| Compound | Symmetry | Functional | Result |
|---|---|---|---|
| trigonal Ir1 Li1 S2 | P3̄m1, #164 | HISS | cell volume 62.83 Å³; number of formula units Z 1; volume per atom 15.71 Å³ |
| monoclinic ordered InSi₀.₅Ge₀.₅S₃ | Cm, #8 | r²SCAN+D3(BJ) | cell volume V 444.6 Å³; number of atoms in the cell 20; volume per atom 22.23 Å³ |
| Cd2P2Se6 | R-3 | r²SCAN+D4 | unit-cell volume (hexagonal axes) 751.8 Å³; number of formula units Z 3 |
| monoclinic F3 Sn1 | C2/m, #12 | r²SCAN+D3(BJ) | unit cell volume 202.8 Å³; number of atoms in the cell 16 |